Computed values

r2SCAN meta-GGA gives orthorhombic RbV3NbO9 in Pmn21 (remark: another spin order may be lower) a total magnetic moment of 3.00 μB/formula unit.

r2SCAN+rVV10 gives CdI2-type ZrTe2 a net magnetic moment of 0.00 μB/formula unit.

r2SCAN+D3(BJ) gives VHfS3Se in P3m1 (remark: another spin order may be lower) a magnetic moment per formula unit of 1.03 μB.

r2SCAN meta-GGA predicts that orthorhombic ThVO4F in Pnma has a magnetic moment of 0.00 μB/formula unit.

DFT-LDA gives Ta2CrS5Se in Cm a magnetic moment of 1.75 μB per formula unit.

PBEsol0 gives orthorhombic Li2FeO3 in Cmc21 a net magnetic moment of 0.00 μB/formula unit.

r2SCAN+U+rVV10 gives V2O3(OH) in P21 a total magnetic moment per formula unit of 3.00 μB.

MS2 gives hexagonal TaTi4N5 in P-6m2 (remark: other calculations of this phase find no net moment) a net magnetic moment of 2.86 μB/formula unit.

r2SCAN meta-GGA predicts that tetragonal Fe4Al in I4/m has a total magnetic moment of 10.17 μB/formula unit.

HSE06 hybrid DFT gives cubic Mg6CdZnO8 in Fm-3m a net moment per formula unit of 0.00 μB.

r2SCAN+rVV10 gives BaPbSe2 in R-3m a total magnetic moment of 0.00 μB per formula unit.

r2SCAN meta-GGA gives cubic Cs3AlF6 a net magnetic moment per formula unit of 0.00 μB.